Calculated properties

| crystal | symmetry | method | magnetic moment [μB per formula unit] |
|---|---|---|---|
| tetragonal Mg2SiS4 | I-42m | HSE06 | 0.00 |
| orthorhombic Ta2Gd2BaO9 | Aea2 | PBE+U | 0.00 |
| CoFe2Se4 | Cmcm | r2SCAN | 0.00 |
| L12 Cu3Pd | - | r2SCAN | 0.00 |